Simulation summary

Formula  Symmetry  Case  Functional  Remark  Work function [eV]
Zr-Bi compound Zr5Bi  Cmmm  (131) facet  r2SCAN meta-GGA  -  3.88
HfWC2  R-3m  (10-14) surface  r2SCAN meta-GGA  -  3.53
Ta-W-Ru compound Ta5W4Ru  -  thin (110)-oriented layer, thickness ~9 Å, Ni replacing the outermost Ru atoms  HSE06 hybrid DFT  -  4.85
Y-Al compound YAl  Cmcm  (001) facet, 8.8 Å thin film  HSE06 hybrid DFT  -  3.52
YCo2RhSi2  Imma  (011) surface, ending in half a plane of Co over Y  r2SCAN meta-GGA  -  3.10
Y4InSnC2 (yttrium indium tin carbide)  P-6m2  (11-20) facet, 8.9 Å thin film  r2SCAN meta-GGA  -  2.68
HfNbCN  P3m1  (11-20) surface, 6.2 Å film  DFT (PBEsol)  -  3.94
SnZrSSe3  -  free-standing 2D crystal, +2% in-plane uniaxial strain perpendicular to the shortest lattice vector, other dimensions fixed  DFT (PBEsol)  doubtful  5.88
Y2IrSi2 (yttrium iridium silicide)  C2/m  (010) facet, terminated by Y2IrSi2 over Y2IrSi2  r2SCAN meta-GGA  -  3.79
In-Au-Sn compound InAu3Sn  Pmmn  (100) facet, 11.1 Å thin film  PBEsol+D3(BJ)  -  4.25
InSc3BaON  P4/nmm  (001) facet  r2SCAN meta-GGA  -  1.82
ZrNb2WN4 (zirconium niobium tungsten nitride)  P3m1  (11-20) facet, 7.4 Å thin film  r2SCAN meta-GGA  -  3.89
MgPdF4 (magnesium palladium fluoride)  -  thin (010)-oriented layer, film thickness ca. 13 Å, Miller indices {110} in the underlying tetragonal lattice, Br substitution at the outermost F positions  r2SCAN meta-GGA  -  6.95
ZnAu2AgMg2Sc2  P-4m2  (101) facet, terminated by 2 Mg over 2 Au  r2SCAN meta-GGA  -  3.47
La4GeSe3  I4/mmm  (001) surface, ending in La2GeSe over La2Se2  r2SCAN+rVV10  -  2.94
wilkmanite (Ni3Se4)  C2/m  (20-1) facet, terminated by half a layer of Ni over Se  r2SCAN meta-GGA  -  5.36